{"formula": "melt-quenched amorphous GeAsPTe (atomic ratio Ge:As:P:Te = 36:27:7:30)", "xc": "r²SCAN+rVV10", "remark": "a learned potential made the glass; this method failed its lab check; its conductivities tend to be low", "κ_AF(600 K) [W/m-K]": 0.165}